Calculated properties

| Compound | Space group | Case | Method | Remark | Result | measured |
|---|---|---|---|---|---|---|
| RbZn$_3$(CO$_3$)$_4$ | R32 | - | r2SCAN | - | hull distance 84 meV atom⁻¹; cohesive energy (E$_{coh}$) 4.98 eV atom⁻¹; total DOS at the Fermi energy 0.29 per eV per atom; Sommerfeld parameter γ from the bare DOS at E$_F$ 13.6 mJ/(mol K²); crystallographic density D$_x$ 3.93 g/cc | - |
| FeB-type TiSi | Pnma | - | r2SCAN | - | Cp at 300 K 42.8 J/(mol K); gravimetric heat capacity (T = 300 K) 0.564 kJ/(kg K); C$_{el}$ 0.4 J/(mol K) | heat capacity = 45.4 J/(mol K) (298 K) |
| NbCo$_2$Sn | Fm-3m | - | PBEsol+DMFT | - | electronic specific-heat coefficient γ 31.864 mJ/(mol K²) | - |
| ZnGaAlTe$_4$ | I-4 | - | r2SCAN+rVV10 | - | C$_v$(50 K) 72.1 J/(mol K); C$_v$(100 K) 122.5 J/(mol K); C$_v$(200 K) 156.1 J/(mol K); C$_v$(298 K) 165.9 J/(mol K); C$_v$(600 K) 172.2 J/(mol K); C$_v$(1000 K) 173.6 J/(mol K) | - |
| ScTaC$_2$ | R-3m | - | PBEsol+DMFT at 600 K with a fixed double counting | - | proportion of states on the magnetic ions at the poorer edge of the DMFT band gap, defined as 0 if the gap is absent or set by a broad band 0.00 %; electronic heat capacity coefficient by DMFT 1.316 mJ/(mol K²) | - |
| Zr$_4$PdAg | Cmmm | - | PBEsol+DMFT | - | electronic specific-heat coefficient γ 5.304 mJ/(mol K²) | - |
| Sr$_3$AlO | Pm-3m | - | r2SCAN+rVV10 | - | hull distance 14 meV atom⁻¹; cohesive energy (E$_{coh}$) 3.79 eV atom⁻¹; total DOS at the Fermi energy 0.39 per eV per atom; Sommerfeld parameter γ from the bare DOS at E$_F$ 4.65 mJ/(mol K²); crystallographic density D$_x$ 3.72 g/cc | - |
| otavite (cadmium(II) carbonate) (CdCO3) | R-3c | - | PET-OMAD-S (machine-learned potential) | - | lowest zone-center optical phonon frequency (negative if imaginary) 89.44 cm⁻¹; α$_V$/3 (300 K) 10.21 ppm/K; Grüneisen parameter at 300 K 1.203; C$_p$(300 K) 82.25 J/(mol K); 298.15 K entropy 98.00 J/(mol K) | linear thermal expansion coefficient = -2.13 10⁻⁶/K (calcite type, in the basal plane, 298 K), heat capacity = 82 J/(mol K) (298 K), standard entropy = 25.2 cal/(mol K) (298 K) |
| TaNb$_2$O$_6$ | P4$_2$/mnm | (001) facet, slab thickness = 8.7 Å | PBEsol+DMFT | - | electronic specific-heat coefficient γ 12.618 mJ/(mol K²) | - |
| Hf3TiZn8 | P3m1 | - | r2SCAN | - | hull distance 0.0 meV atom⁻¹; cohesive energy (E$_{coh}$) 3.25 eV atom⁻¹; total DOS at the Fermi energy 0.34 per eV per atom; Sommerfeld parameter γ from the bare DOS at E$_F$ 9.5 mJ/(mol K²); crystallographic density D$_x$ 9.69 g/cc; formation energy with SOC -0.290 eV atom⁻¹ | - |
| Ti$_4$AlC$_2$Se | P-6m2 | - | PBEsol+DMFT | - | electronic specific-heat coefficient γ 5.152 mJ/(mol K²) | - |
| amorphous Ga79Si21 oxide | - | - | r2SCAN+rVV10 | a learned potential made the glass | vibrational entropy at 300 K 2.15 k_B per atom; E$_{ZPE}$ 79.3 meV atom⁻¹ | - |
| titanium(III) nitride (TiN) | - | - | PBEsol+DMFT | - | electronic specific-heat coefficient γ 2.312 mJ/(mol K²) | Sommerfeld coefficient = 2.5 mJ/(mol K²) (low-temperature specific heat) |
| CaScPd | P4/nmm | - | r2SCAN | - | hull distance 40 meV atom⁻¹; cohesive energy (E$_{coh}$) 3.98 eV atom⁻¹; total DOS at the Fermi energy 0.99 per eV per atom; Sommerfeld parameter γ from the bare DOS at E$_F$ 6.99 mJ/(mol K²); crystallographic density D$_x$ 4.22 g/cc | - |
| Cs$_3$Er$_2$I$_9$ | P6$_3$/mmc | - | r2SCAN+rVV10 | - | S$_{vib}$(50 K) 246 J/(mol K); S$_{vib}$(100 K) 448 J/(mol K); S$_{vib}$(200 K) 676 J/(mol K); S$_{vib}$(298 K) 813 J/(mol K); S$_{vib}$(600 K) 1056 J/(mol K); S$_{vib}$(1000 K) 1233 J/(mol K) | - |
| IrPd$_2$ | Pnma | fixed CoPd$_2$ cell | PBEsol+DMFT | - | electronic specific-heat coefficient γ 9.228 mJ/(mol K²) | - |
| MnPt3Ge | P-1 | - | r2SCAN | - | hull distance 97 meV atom⁻¹; cohesive energy (E$_{coh}$) 5.29 eV atom⁻¹; total DOS at the Fermi energy 0.28 per eV per atom; Sommerfeld parameter γ from the bare DOS at E$_F$ 3.30 mJ/(mol K²); crystallographic density D$_x$ 15.44 g/cc; formation energy with SOC -0.427 eV atom⁻¹ | - |
| PdAu$_2$AgIn$_2$ | R3m | - | PBEsol+DMFT | - | electronic specific-heat coefficient γ 4.926 mJ/(mol K²) | - |
| AgAlSn | P2$_1$/m | - | r2SCAN | - | hull distance 123 meV atom⁻¹; cohesive energy (E$_{coh}$) 3.15 eV atom⁻¹; total DOS at the Fermi energy 0.34 per eV per atom; Sommerfeld parameter γ from the bare DOS at E$_F$ 2.40 mJ/(mol K²); crystallographic density D$_x$ 6.92 g/cc; formation energy with SOC 0.095 eV atom⁻¹ | - |
| Cs$_3$LiPu$_2$Cl$_9$ | P-3m1 | - | r2SCAN+rVV10 | - | hull distance 0.0 meV atom⁻¹; cohesive energy (E$_{coh}$) 3.94 eV atom⁻¹; total DOS at the Fermi energy 0.35 per eV per atom; Sommerfeld parameter γ from the bare DOS at E$_F$ 12.4 mJ/(mol K²); crystallographic density D$_x$ 4.35 g/cc; formation energy with SOC -2.371 eV atom⁻¹ | - |
| Ni$_4$Cu$_3$ | R3 | - | PBEsol+DMFT | - | electronic specific-heat coefficient γ 48.699 mJ/(mol K²) | - |
| CaTa4N6 | Cmcm | - | r2SCAN | - | hull distance 59 meV atom⁻¹; cohesive energy (E$_{coh}$) 7.02 eV atom⁻¹; total DOS at the Fermi energy 0.16 per eV per atom; Sommerfeld parameter γ from the bare DOS at E$_F$ 4.2 mJ/(mol K²); crystallographic density D$_x$ 11.23 g/cc; formation energy with SOC -1.315 eV atom⁻¹ | - |
| Ca4InSb | P4/mmm | - | r2SCAN | - | hull distance 35 meV atom⁻¹; cohesive energy (E$_{coh}$) 2.95 eV atom⁻¹; total DOS at the Fermi energy 0.12 per eV per atom; Sommerfeld parameter γ from the bare DOS at E$_F$ 1.74 mJ/(mol K²); crystallographic density D$_x$ 3.07 g/cc; formation energy with SOC -0.743 eV atom⁻¹ | - |
| K$_2$MnV$_2$O$_7$ | P-42$_1$m | - | r2SCAN+U | - | S$_{vib}$(50 K) 37 J/(mol K); S$_{vib}$(100 K) 104 J/(mol K); S$_{vib}$(200 K) 216 J/(mol K); S$_{vib}$(298 K) 301 J/(mol K); S$_{vib}$(600 K) 480 J/(mol K); S$_{vib}$(1000 K) 624 J/(mol K) | - |
| germanium diarsenide (GeAs2) | Pa-3 | - | PET-OMAD-S (machine-learned potential) | - | lowest zone-center optical phonon frequency (negative if imaginary) 74.60 cm⁻¹; α$_V$/3 (300 K) 16.59 ppm/K; Grüneisen parameter at 300 K 1.661; C$_p$(300 K) 73.17 J/(mol K); 298.15 K entropy 108.48 J/(mol K) | - |
| BaMg2As2 | I4/mmm | - | r2SCAN | - | 298.15 K entropy 177.70 J/(mol K) | - |
| NiAuSn$_4$ | P4/mmm | (101) facet, slab thickness = 7.4 Å | PBEsol+DMFT | - | electronic specific-heat coefficient γ 4.866 mJ/(mol K²) | - |
| TiPd | P4/mmm | - | PBEsol+DMFT | - | electronic specific-heat coefficient γ 7.474 mJ/(mol K²) | - |
| TiNb$_2$Ru | F-43m | at p = 9 GPa | PBEsol+DMFT | - | electronic specific-heat coefficient γ 10.656 mJ/(mol K²) | - |
| VCr$_2$B$_2$ | P4/mbm | - | r2SCAN | - | hull distance 83 meV atom⁻¹; cohesive energy (E$_{coh}$) 5.26 eV atom⁻¹; total DOS at the Fermi energy 0.58 per eV per atom; Sommerfeld parameter γ from the bare DOS at E$_F$ 6.85 mJ/(mol K²); crystallographic density D$_x$ 6.44 g/cc | - |
| PuBi$_2$ | Cmcm | - | r2SCAN+rVV10 | - | hull distance 0.0 meV atom⁻¹; cohesive energy (E$_{coh}$) 3.50 eV atom⁻¹; total DOS at the Fermi energy 0.88 per eV per atom; Sommerfeld parameter γ from the bare DOS at E$_F$ 6.21 mJ/(mol K²); crystallographic density D$_x$ 12.4 g/cc; formation energy with SOC -0.522 eV atom⁻¹ | PuBi2 (phase not stated): formation enthalpy = -126 kJ/mol (298 K) |
| nickel disilicide (NiSi2) | Fm-3m | +2.25% [110]/[001] shear strain | PBEsol+DMFT | - | electronic specific-heat coefficient γ 2.106 mJ/(mol K²) | - |